Calculated properties

Q: What does r2SCAN+rVV10 give for MgZn2(CO3)3 (space group C2/c)?
A: The volume of the conventional unit cell is 552.6 Å³, the number of formula units Z is 4 and the volume per atom is 9.210 Å³.

Task: estimate the r2SCAN+rVV10 result for LiTeO2Br (space group P21/m).
Answer: conventional cell volume 170.6 Å³ and number of formula units Z 2

Q: What does r2SCANh give for CaCuAlN2 (space group P2/m)?
A: The cell volume (Z = 2) is 116.6 Å³.

Q: What does PET-OMat-S (machine-learned potential) give for Zr2Ni2GaSb (space group I-42d)?
A: The volume of the unit cell (Z = 4) is 437.4 Å³.

Task: estimate the r2SCAN result for Mg3MoN4 (space group P1).
Answer: unit cell volume (Z = 3) 245.8 Å³

Task: estimate the PBE+D3(BJ) result for SnSiO4 (space group Pmmm).
Answer: cell volume 123.9 Å³ and number of formula units Z 2

Q: What does HSE06 give for TaIr (space group Cmmm)?
A: The volume of the unit cell is 127.0 Å³ and the number of formula units Z is 4.

Q: What does LDA give for full-Heusler VFe2Si?
A: The unit-cell volume is 167.7 Å³ and the number of atoms in the cell is 16.

Task: estimate the r2SCAN result for TiNbRu2 (space group P4/mmm).
Answer: cell volume V 120.6 Å³ and number of formula units Z 2

Task: estimate the PBE+D3 result for NaCl-type neodymium mononitride.
Answer: volume of the unit cell 134.9 Å³ and number of atoms in the cell 8

Q: What does r2SCAN+D3(BJ) give for C12Cl8N4O2 (space group C2/m)?
A: The unit-cell volume is 822.0 Å³, the number of formula units Z is 2 and the volume per atom is 15.81 Å³.

Q: What does r2SCAN+D3 give for 3C-carborundum?
A: The cell volume is 81.84 Å³ and the number of formula units Z is 4.

Task: estimate the PBEsol result for holmium monoselenide (space group I4/mmm) (remark: doubtful).
Answer: conventional cell volume (4 atoms) 95.09 Å³

Task: estimate the r2SCAN result for Zr6In5Sn (space group Immm).
Answer: volume of the conventional unit cell (Z = 2) 527.8 Å³

Task: estimate the r2SCAN result for NbRu (space group P4/mmm).
Answer: unit cell volume 31.54 Å³ and number of atoms in the cell 2

Task: estimate the r2SCAN result for Ba2V2O7 (space group P-1).
Answer: volume of the unit cell 354.6 Å³ and number of formula units Z 2

Q: What does TPSSh give for h-MgO (space group P63/mmc)?
A: The volume of the unit cell (Z = 2) is 44.34 Å³.

Q: What does PBEsol give for TiMn2B4 (space group Immm)?
A: The conventional cell volume is 115.4 Å³, the number of formula units Z is 2 and the volume per atom is 8.240 Å³.

Task: estimate the PBEsol result for Li7Mn4CoO12 (space group C2) (remark: not the ground state).
Answer: conventional cell volume (Z = 2) 400.8 Å³

Q: What does LDA give for MgCdSi2As4 (space group I-4)?
A: The conventional cell volume is 366.1 Å³ and the number of atoms in the cell is 16.

Q: What does PET-OMat-S (machine-learned potential) give for In2Al2SbAs3 (space group P-4m2)?
A: The cell volume is 223.3 Å³, the number of formula units Z is 1 and the volume per atom is 27.91 Å³.

Task: estimate the r2SCAN result for Be3Zn2Se2Te3 (space group R3m).
Answer: cell volume (hexagonal axes, Z = 3) 682.7 Å³

Q: What does r2SCAN give for In2SbP (space group P-4m2)?
A: The unit cell volume is 120.9 Å³ and the number of atoms in the cell is 4.

Q: What does r2SCAN give for LaAgRuO4 (space group P-1)?
A: The volume of the conventional unit cell is 210.3 Å³ and the number of atoms in the cell is 14.

Q: What does r2SCAN give for ScV5Ge5 (space group C2/m)?
A: The unit cell volume is 654.3 Å³ and the number of formula units Z is 4.

Q: What does r2SCAN give for GdCu2O4 (space group C2/c)?
A: The conventional cell volume is 311.4 Å³, the number of atoms in the cell is 28 and the volume per atom is 11.12 Å³.

Task: estimate the r2SCAN result for BaAu11Si (space group C2/m).
Answer: unit cell volume (26 atoms) 507.3 Å³

Q: What does HSE06 give for CuSnBiSe3 (space group P21/m)?
A: The cell volume V is 310.6 Å³, the number of formula units Z is 2 and the volume per atom is 25.89 Å³.

Task: estimate the rev-vdW-DF2 result for 2H-tungsten telluride (space group P63/mmc).
Answer: unit cell volume 154.0 Å³ and number of atoms in the cell 6

Task: estimate the PBEsol result for B5P3AsSb (space group R3m).
Answer: cell volume V (hexagonal axes) 394.5 Å³ and number of formula units Z 3

Task: estimate the GFN1-xTB (tight binding) result for wurtzite cuprous iodide (space group P63mc).
Answer: volume of the unit cell 118.9 Å³ and number of atoms in the cell 4

Q: What does r2SCAN give for Ti4In3 (space group I4/mmm)?
A: The conventional cell volume (14 atoms) is 268.0 Å³ and the volume per atom is 19.14 Å³.